crystal	symmetry	system	theory	remark	E<sub>form</sub> [eV]
lithium cadmium phosphide Li<sub>4</sub>CdP<sub>2</sub>	#166	neutral Li vacancy (6-fold site), 28-atom cell, from the pure elements	PET-OMat-S+D3(BJ) (machine-learned potential)	-	2.27
calcium nickel oxide CaNi<sub>7</sub>O<sub>12</sub>	#204	neutral Ca vacancy, Ca-rich	r²SCAN+U	-	9.56
sodium yttrium tungsten oxide NaY<sub>5</sub>W<sub>12</sub>O<sub>32</sub>	#10	neutral W vacancy, W-rich	r²SCAN	-	1.28
infinite-layer LaNiO<sub>2</sub>	-	neutral Ni vacancy, Ni-rich	r²SCAN+U	-	-0.36
HfSn3O8	P2	neutral Cu interstitial, 24-atom cell, from the pure elements	LDA	doubtful: it includes the strain energy of another functional's geometry	3.31
Pt2NiAgCu8	P2/m	neutral Cu-on-Pt antisite, 24-atom cell, from the pure elements	r²SCAN	-	0.47
manganese thiochromite	#2	neutral Mn self-interstitial, 28-atom cell, from the pure elements	MACE-MPA-0 (machine-learned potential)	doubtful	0.18
CeRuSiH	P4/nmm	neutral Si vacancy, 32-atom cell, from the pure elements	N12	doubtful: it includes the strain energy of another functional's geometry	4.44